DFT results

Al8P7Sb [R3m, No. 160]
functional: GFN1-xTB (tight binding)
unit cell volume (hexagonal axes): 1048 Å³
number of formula units Z: 3

GePb3C4 [R3m, No. 160]
functional: optB88-vdW
unit cell volume (hexagonal axes): 422.1 Å³
number of atoms in the cell: 24
volume per atom: 17.59 Å³

ZrSnPtS6 [P3m1, No. 156]
functional: r2SCAN+rVV10
unit cell volume: 193.1 Å³
number of atoms in the cell: 9
volume per atom: 21.46 Å³

Li3BeH5 [Fm-3m, No. 225]
functional: DFT (r2SCAN)
unit cell volume (Z = 8): 612.7 Å³

Bi3ScMo2O12 [C2/c, No. 15]
functional: hybrid DFT (HSE06)
unit cell volume: 1032 Å³
number of atoms in the cell: 72

WSiC2 [P63mc]
functional: DFT (PBEsol)
unit cell volume: 92.42 Å³
number of formula units Z: 2
volume per atom: 11.55 Å³

MnFe3 [Pmma, No. 51]
functional: DFT (PBEsol)
unit cell volume: 86.12 Å³
number of formula units Z: 2

LiYbFeF6 [P-1, No. 2]
functional: r2SCAN+U
unit cell volume: 221.6 Å³
number of formula units Z: 2
volume per atom: 12.31 Å³

Fe2CoNi [Pmmm, No. 47]
functional: DFT (PBEsol)
unit cell volume (4 atoms): 43.01 Å³
volume per atom: 10.75 Å³

Ti2GeN [P6_3/mmc, No. 194]
functional: DFT (PBEsol)
unit cell volume: 99.92 Å³
number of formula units Z: 2
volume per atom: 12.49 Å³

K2AgEuCl6 [R-3m, No. 166]
functional: r2SCAN+rVV10
unit cell volume (hexagonal axes): 895.2 Å³
number of formula units Z: 3

Na2TaNbO6 [R3]
functional: MACE-MPA-0+D3(BJ) (machine-learned potential)
unit cell volume (hexagonal axes): 363.1 Å³
number of atoms in the cell: 30

K5Np3O12 [P-62m, No. 189]
functional: r2SCAN+U
unit cell volume: 343.6 Å³
number of formula units Z: 1
volume per atom: 17.18 Å³

Sn3SiS2Se6 [P-3m1, No. 164]
functional: PBE+D3(BJ)
unit cell volume: 283.6 Å³
number of atoms in the cell: 12

MnNb2N3 [C2/m, No. 12]
functional: DFT (r2SCAN)
unit cell volume (24 atoms): 254.2 Å³

La2Rh4IrSb3 [P-4m2, No. 115]
functional: DFT (r2SCAN)
unit cell volume: 210.3 Å³
number of formula units Z: 1

hexagonal lithium zinc antimonide [P6_3mc, No. 186]
functional: DFT (PBE)
unit cell volume: 124.4 Å³
number of formula units Z: 2

Co7Ni5 [Pmm2, No. 25]
functional: HISS
remark: doubtful: the cell isn't fully relaxed
unit cell volume (12 atoms): 144.6 Å³
volume per atom: 12.05 Å³

Hf7N8 [R-3m, No. 166]
functional: DFT (r2SCAN)
unit cell volume (hexagonal axes, 45 atoms): 533.7 Å³

C4H9NO4Se [Pc]
functional: r2SCAN+D3(BJ)
unit cell volume: 367.5 Å³
number of atoms in the cell: 38
volume per atom: 9.672 Å³

TlCoTi2O6 [P-31m, No. 162]
functional: DFT (r2SCAN)
unit cell volume: 146.3 Å³
number of formula units Z: 1
volume per atom: 14.63 Å³

Fe2Co3Pt3 [P-4m2]
functional: PET-OMat-S (machine-learned potential)
unit cell volume: 101.3 Å³
number of formula units Z: 1

Ni2Pd [P-3m1]
functional: DFT (PBEsol)
remark: doubtful
unit cell volume (3 atoms): 36.01 Å³

alpha-zirconium monosilicide
functional: optB86b-vdW
unit cell volume: 140.7 Å³
number of formula units Z: 4
volume per atom: 17.59 Å³

Ni2Cu3Al5 [Cm, No. 8]
functional: PET-OMat-S (machine-learned potential)
unit cell volume: 269.7 Å³
number of formula units Z: 2

TaSn2SSe5 [P3m1, No. 156]
functional: r2SCAN+D3(BJ)
unit cell volume (Z = 1): 218.4 Å³
volume per atom: 24.26 Å³

Ti2N2O [Cc, No. 9]
functional: DFT (PBEsol)
unit cell volume (Z = 4): 206.8 Å³

CaPbMgWO6 [P21]
functional: r2SCAN+rVV10
unit cell volume: 240.8 Å³
number of atoms in the cell: 20

AgCuZnSnTe4 [Aem2, No. 39]
functional: DFT (r2SCAN)
unit cell volume: 973.2 Å³
number of atoms in the cell: 32

KTlI2 [R3m, No. 160]
functional: DFT (PBEsol)
unit cell volume (hexagonal axes): 507.6 Å³
number of formula units Z: 3
volume per atom: 42.30 Å³

Zr5Mn5Si6 [P31m, No. 157]
functional: MACE-MPA-0 (machine-learned potential)
unit cell volume (16 atoms): 256.2 Å³
volume per atom: 16.01 Å³

Mo [Im-3m]
functional: AM05
unit cell volume: 30.54 Å³
number of atoms in the cell: 2